At the r2SCAN level, a (11-20) slab of Pt2Si2TiZr in R3m (d_slab = 8.4 Å) shows a specific surface energy of 2.2 J/m2.
According to r2SCAN, the (11-20) surface of Co2AlSi2 in P-3m1 (no spin) has a specific surface energy of 1.8 J/m2.
According to r2SCAN, a (210) slab of GeOs in P213 has a specific surface energy of 1.9 J/m2.
According to r2SCAN, a (02-21) slab of AlBe5Ni12Si6 in P3 (spin polarisation off) has a specific surface energy of 2.2 J/m2.
According to r2SCAN, a (101) slab of BePdSe2 in P42/mmc (remark: may be polar) has a specific surface energy of 0.8 J/m2.
According to LDA, a (100) slab of TiV3 in P4/nmm (d_slab = 8.9 Å) (remark: doubtful: it includes the strain energy of another functional's geometry) has a specific surface energy of 2.5 J/m2.
According to r2SCAN+SOC, a (11-20) slab of La2Zn2Zr3 in R3m (d_slab = 5.1 Å) (remark: doubtful: it includes the strain energy of another functional's geometry) has a specific surface energy of 1.1 J/m2.
According to r2SCAN, a (11-20) slab of CuGeO3 in R-3 (top layer O, then O and Ge) has a specific surface energy of 0.7 J/m2.
According to PBEsol, the (100) surface of Cd4ZnS5 in Imm2 (8.1 Å film) has a specific surface energy of 0.4 J/m2.
At the r2SCAN+rVV10 level, the (110) surface of MgB4O7 in Pmn21 shows a specific surface energy of 0.5 J/m2.
At the r2SCAN+rVV10 level, a (100) slab of Cd2SSe2Zn in Cmc21 (top layer CdSe, then ZnS) shows a specific surface energy of 0.5 J/m2.
According to r2SCAN, the (010) surface of Sr2ZnO3 in C2/c has a specific surface energy of 0.9 J/m2.